DFT results

HfZrV2S8 (C2/m) by rVV10 => unit cell volume 487.7 Å³, number of formula units Z 2
MgZr2Au3 (P4/mmm) by DFT-PBEsol => unit cell volume 110.6 Å³, number of formula units Z 1
Sc2Nb2Fe2Si3Ge (Cm) by DFT-PBEsol => unit cell volume 302.7 Å³, number of formula units Z 2
Fr5CuO2S (P4/mmm) by DFT-r2SCAN => unit cell volume (9 atoms) 342.0 Å³
Bi2SbTeI (R3m) by rev-vdW-DF2 => unit cell volume (hexagonal axes, Z = 3) 547.8 Å³, volume per atom 36.52 Å³
AlB2 (P6/mmm) by AM05 => unit cell volume (Z = 1) 25.31 Å³, volume per atom 8.435 Å³
YF3 (Pnma) by DFT-PBE => unit cell volume 206.7 Å³, number of formula units Z 4
Na2O2 (P-62m) by DFT-r2SCAN => unit cell volume (Z = 3) 144.6 Å³, volume per atom 12.05 Å³
Ba2InSbO6 (Fm-3m) by SevenNet-0 (machine-learned potential) => unit cell volume 592.2 Å³, number of atoms in the cell 40
RbLiTa2O6 (R3m) by DFT-PBEsol => unit cell volume (hexagonal axes) 382.6 Å³, number of formula units Z 3
Ti3W2Zn (Cmmm) by DFT-r2SCAN => unit cell volume (12 atoms) 188.9 Å³
KPb2SbCl8 (P2/m) by r2SCAN+rVV10 => unit cell volume (12 atoms) 373.8 Å³